Calculated properties

Calculations on Pt6Pd2Ru in Immm with vdW-DF2 (remark: doubtful) yield a formation enthalpy of 0.01 eV per atom.

With MACE-MPA-0 (machine-learned potential), we obtain for AlZr4Mg3 in P4/mmm a formation enthalpy of -0.03 eV per atom.

With PBEsol, we obtain for ZnCd3S3Te in P3m1 a formation enthalpy of -0.55 eV per atom.

With r2SCAN, we obtain for Pa2AgLiS6 in R3 a formation enthalpy of -1.47 eV per atom.

With r2SCAN, we obtain for Pt2Sr3P4 in C2/m a formation enthalpy of -1.15 eV per atom.

With r2SCAN+rVV10, we obtain for ZnHgMg2Te2S2 in Fmm2 (remark: doubtful: it includes the strain energy of another functional's geometry) a formation enthalpy of -0.87 eV per atom.

Calculations on HoBr2F in P6_3/mmc with r2SCAN+rVV10 yield a formation enthalpy of -2.96 eV per atom.

With r2SCAN, we obtain for AgZr2Sc in Pmma a formation enthalpy of -0.09 eV per atom.

Calculations on PdCu2Rb3Br9 in P-3m1 with r2SCAN+rVV10 yield a formation enthalpy of -1.07 eV per atom.

With optPBE-vdW, we obtain for AgCuHgSiSe4 in I-4 a formation enthalpy of -0.24 eV per atom.

With HSE06+D3, we obtain for ZrY2GeSe6 in Fdd2 a formation enthalpy of -1.55 eV per atom.

Calculations on MnFeO4B in Pnma with r2SCAN+U yield a formation enthalpy of -2.17 eV per atom.

With r2SCAN, we obtain for IrPTe in Pmn2_1 a formation enthalpy of -0.54 eV per atom.

Calculations on GaPd2Mg in P4/mmm with r2SCAN+rVV10 (remark: doubtful: it includes the strain energy of another functional's geometry) yield a formation enthalpy of -0.69 eV per atom.

With r2SCAN+U, we obtain for Mn5Si4O14 in P-1 a formation enthalpy of -2.56 eV per atom.

Calculations on Ca3Sc3Si2TaO14 in P321 with HSE06 yield a formation enthalpy of -3.34 eV per atom.